| Compound | Symmetry | Method | ε_∞ (scissor-corrected to the HSE06 gap) | Static permittivity ε_s (HSE06-corrected band gap) |
|---|---|---|---|---|
| c-boron monophosphide | - | PBEsol, with the gap widened to HSE06's | 8.3 | 8.4 |
| Rh₂CdO₄ | #227 | PBEsol, with the gap widened to HSE06's | 6.5 | 10.0 |